| crystal | symmetry | theory | result |
|---|---|---|---|
| δ-WN | - | DFT-PBE | cell volume (Z = 1) 20.75 Å³ |
| Ni3Cu4Zn | P4/mmm, #123 | DFT-r2SCAN | unit cell volume (Z = 1) 89.44 Å³ |
| Y3Pt6Al5 | Immm, #71 | DFT-r2SCAN | unit-cell volume (28 atoms) 503.4 Å³ |
| CuSn3O4 | P4mm, #99 | rev-vdW-DF2 | cell volume V 134.1 Å³; number of atoms in the cell 8; volume per atom 16.76 Å³ |
| Mn3GaN | Pm-3m, #221 | DFT-r2SCAN | unit cell volume 63.47 Å³; number of atoms in the cell 5 |
| ScNi2B2C | I4/mmm | DFT-r2SCAN | cell volume (Z = 2) 120.0 Å³ |
| Hf3N4 | I-43d, #220 | DFT-PBE | unit cell volume (Z = 4) 435.8 Å³ |
| TaPd2Ni | P4/mmm, #123 | DFT-HSE06 | unit cell volume 57.11 Å³; number of atoms in the cell 4 |
| SnSiGe2 | P3m1, #156 | PET-MAD-S 1.6 (machine-learned potential) | conventional cell volume (4 atoms) 101.0 Å³ |
| Au3Cu5Sb8 | P-3m1, #164 | MACE-MPA-0 (machine-learned potential) | unit-cell volume (16 atoms) 347.1 Å³ |
| CdHgZn2Te4 | Cm | DFT-PBEsol | cell volume 495.9 Å³; number of formula units Z 2; volume per atom 31.00 Å³ |
| Pb2HfTiO6 | I4/m, #87 | DFT-PBE | volume of the conventional unit cell (20 atoms) 267.0 Å³; volume per atom 13.35 Å³ |
| V2W2MoO14 | P1, #1 | r2SCAN+D4 | unit cell volume (19 atoms) 259.7 Å³ |
| SnSi3Ge2N8 | Pm, #6 | DFT-PBEsol | volume of the unit cell (14 atoms) 167.5 Å³; volume per atom 11.97 Å³ |
| Ge2SbAuTe5 | P3m1, #156 | DFT-PBE | cell volume V 252.8 Å³; number of atoms in the cell 9 |
| AgBiCl6 | R-3, #148 | DFT-r2SCAN | unit-cell volume (hexagonal axes, Z = 3) 649.4 Å³ |